First-principles data

Task: estimate the r²SCAN result for a (001)-oriented surface of yttrium manganese silicide (YMn2Si2) (I4/mmm, no. 139) (terminated by half a layer of Y over Si).
Answer: tensile surface stress averaged over directions 0.5 N/m

Task: estimate the r²SCAN result for a (10-10)-oriented surface of PrPdSn intermetallic (P-62m, no. 189) (terminated by half a layer of PrPdSn over Sn).
Answer: tensile surface stress averaged over directions 1.1 N/m

Task: estimate the r²SCAN result for the (001) surface of Sr2ZrTaO6 (C2/m) (ending in half a plane of Ta over 2 O).
Answer: tensile surface stress averaged over directions 0.1 N/m

Task: estimate the r2SCAN+rVV10 result for a C10H12FeN6O2PdS4(011) slab (P-1, no. 2) (terminated by C over H).
Answer: tensile surface stress averaged over directions 0.5 N/m

Q: What does r²SCAN give for a (0001)-oriented surface of Au2InGa2 intermetallic (P63/mmc, no. 194) (terminated by Ga over Au)?
A: The tensile surface stress averaged over directions is -1.0 N/m.

Q: What does r²SCAN give for a Bi2O2Te(001) slab (I4/mmm, no. 139) (terminated by half a layer of Te over Bi)?
A: The tensile surface stress averaged over directions is 0.2 N/m.

Q: What does r²SCAN give for a (110)-oriented surface of magnesium zirconium nitride (MgZr3N) (Pm-3m, no. 221) (terminated by half a layer of Zr over MgZrN)?
A: The tensile surface stress averaged over directions is 1.0 N/m.

Q: What does r²SCAN give for the (10-10) surface of AlB2-type HfB2 (P6/mmm) (ending in half a plane of Hf over B)?
A: The tensile surface stress averaged over directions is 2.1 N/m.

Task: estimate the r²SCAN result for the (11-20) surface of LuCo3B2 (P6/mmm) (ending in half a plane of Co over LuCoB2).
Answer: tensile surface stress averaged over directions -2.6 N/m

Q: What does r²SCAN give for a (100)-oriented surface of manganese sulfide (MnS2) (Pnnm, no. 58) (terminated by S over Mn)?
A: The tensile surface stress averaged over directions is 1.2 N/m.

Q: What does r2SCAN+rVV10 give for a (100)-oriented surface of silver indium gallium telluride (AgInGa4Te8) (C2, no. 5) (terminated by Te (out of GaTe2) over GaTe (out of GaTe2) and Te)?
A: The tensile surface stress averaged over directions is 0.4 N/m.

Q: What does r²SCAN give for an elpasolite Cs2NaBiF6(100) slab (Fm-3m, no. 225) (terminated by half a layer of Cs2F2 over NaBiF4)?
A: The tensile surface stress averaged over directions is 0.6 N/m.